Within r2SCAN with HSE06 band edges, Mg on Al's site in Ga2Al2As2O9 (Pbam) (in the growth that favours it most) (remark: further charges may be stable) is found to have a midgap formation energy of 0.47 eV.
Within perturbation theory (r2SCAN), scandium indium sulfide (ScIn₃S₆) (No. 146) is found to have an electronic contribution to the dielectric constant as entered in AMSET of 7.7.
Within r2SCAN+rVV10, C₄H₅FO₂ (No. 14) is found to have a carbon phonon band centre of 861 cm⁻¹, a hydrogen phonon band centre of 1650 cm⁻¹, an oxygen phonon band centre of 497 cm⁻¹ and a fluorine phonon band centre of 317 cm⁻¹.
Within MACE-MPA-0+D3(BJ) (machine-learned potential), RbKZn2P2 (P-3m1) is found to have an elastic modulus C44 of 16.30 GPa, a Poisson's ratio ν_H in the Hill approximation of 0.245, a polycrystalline longitudinal sound velocity of 4.447 km/s, a polycrystalline transverse sound velocity of 2.583 km/s and a Debye temperature (elastic) of 291.5 K.
Within r2SCAN, Ca₅Sn₂ intermetallic (No. 66) is found to have a number of interstitial electrons per formula unit of 0.86.
Ni₂NbTeSe₂ (No. 11) was studied in r2SCAN+rVV10, where its average Bader volume per Ni atom equals 12.3 Å^3, its average Bader volume per Nb atom equals 13.6 Å^3, its average Bader volume per Te atom equals 31.3 Å^3 and its average Bader volume per Se atom equals 25.7 Å^3.
InSc₄SbO (No. 63) was studied in r2SCAN, where its V_zz at the In nucleus equals -2.58 ×10²¹ V/m², its asymmetry parameter of the electric field gradient at In equals 0.14, its unsigned quadrupole coupling constant (QCC) of In equals 48.1 MHz, its highest zero-field quadrupole resonance frequency of the In nuclei equals 8.01 MHz, its V_zz at the Sb nucleus equals -3.46 ×10²¹ V/m² and its asymmetry parameter of the electric field gradient at Sb equals 0.10.
Within r2SCAN, calcium magnesium oxide (CaMgO₂) (No. 59) is found to have an RMS atomic displacement (Ca, a axis, 298 K) of 0.066 Å, an rms displacement of Ca along the b axis at 298 K of 0.064 Å, an rms displacement of Ca along c at 298 K of 0.068 Å, an RMS atomic displacement (Mg, a axis, 298 K) of 0.071 Å, an rms displacement of Mg along the b axis at 298 K of 0.097 Å and an rms displacement of Mg along c at 298 K of 0.068 Å.
Within r2SCAN+rVV10, a-SiO₂-Al₂O₃-Y₂O₃ (21.6 mol% Al₂O₃ and 13.5 mol% Y₂O₃, balance SiO₂) (remark: a learned potential made the glass) is found to have a mass density (ρ) of 3.14 g cm⁻³.
calcium rhenium oxide (CaReO₃) (No. 44) was studied in r2SCAN, where its effective mass of holes in the a direction equals 1.1 m_e and its hole effective mass along the c axis equals 2.6 m_e.
Within PBEsol, stannite ZnCu₂GeS₄ (+3% uniaxial strain along [001]) is found to have an atomic volume of 18 Å³ per atom.
Conduction electrons in ordered AgIn₀.₅Ga₀.₅S₂ (No. 82) was studied in HSE06 + spin-orbit coupling, where its absolute Seebeck coefficient S(T = 600 K) at doping level N = 1e+18 cm⁻³ equals -367 μV K⁻¹, its absolute Seebeck coefficient S(T = 600 K) at doping level N = 1e+19 cm⁻³ equals -182 μV K⁻¹ and its absolute Seebeck coefficient S(T = 600 K) at doping level N = 1e+20 cm⁻³ equals -58 μV K⁻¹.
CeNiGa intermetallic (No. 62) was studied in r2SCAN, where its average Bader volume per Ce atom equals 20.6 Å^3, its average Bader volume per Ni atom equals 16.6 Å^3 and its average Bader volume per Ga atom equals 17.8 Å^3.
A (0 0 1) slab of scheelite WSrO₄ (No. 88) was studied in DD-RSH-CAM, as a correction to r2SCAN+rVV10, where its surface DD-RSH-CAM ionization potential equals 9.55 eV and its surface EA (DD-RSH-CAM) equals 1.67 eV.
GdCoOs intermetallic (No. 74) was studied in r2SCAN, where its atomic volume equals 17 Å³ per atom.
Ba2In3Al5 (P-4m2) was studied in r2SCAN, where its R(450 nm) equals 65 %, its R(550 nm) equals 62 %, its R(633 nm) equals 61 % and its R(650 nm) equals 61 %.
ordered RbCd₀.₅Zn₀.₅F₃ (No. 225) was studied in BEEF-vdW, where its CBM effective mass equals 0.45 m_e.
hafnium chromium carbide (Hf₂Cr₂C₃) (No. 12) was studied in r2SCAN+rVV10, where its calculated density equals 10.08 g cm⁻³, its decomposition energy (negative if stable) equals 64 meV atom⁻¹, its cohesive energy of the solid equals 6.88 eV per atom and its DOS at E_F equals 0.36 per eV per atom.
Ba7CuAu4 (Cm) was studied in r2SCAN, where its average Bader volume per Ba atom equals 35.5 Å^3, its average Bader volume per Cu atom equals 42.6 Å^3 and its average Bader volume per Au atom equals 48.5 Å^3.
Within r2SCAN, YScAs₂O₈ (No. 119) is found to have a highest phonon frequency ω_max of 962 cm⁻¹, a highest LO phonon frequency at Γ of 956 cm⁻¹, a phonon band center of 401 cm⁻¹, a Debye temperature Θ_D based on the mean phonon frequency ⟨ω⟩ of 770 K, a max. phononic bandgap width of 238 cm⁻¹ and a zero-point energy of 74.7 meV atom⁻¹.
Tl4Ce3ScS8 (R-3m) was studied in r2SCAN+rVV10 shifted to the HSE06 gap, where its calculated excess of the optical onset over the energy gap equals 0.05 eV, its threshold energy for direct absorption of 10 per micrometer equals 4.25 eV, its direct contribution to the absorption coefficient at 589 nm equals 1.1 per μm and its η_max of an ideal 0.5 μm thick solar cell (direct transitions only) equals 17.7 %.
Within r2SCAN, Cu₂RuGa intermetallic (No. 123) is found to have a calculated VBM–CBM gap of 0.0 eV.
Within r2SCAN+rVV10, lithium chromium tantalum sulfide (LiCrTaS₃) (No. 8) is found to have an atomic volume of 16 Å³ per atom.
Within the study of adsorption in HSE06+D4 (starting from r2SCAN+rVV10's structures), a (1 0 1) slab of Cu₂GeTe₃ (No. 44) (remark: on one of two sides that nearly tie) is found to have an adsorption energy of hydrogen from HSE06 with the D4 dispersion correction of -0.28 eV.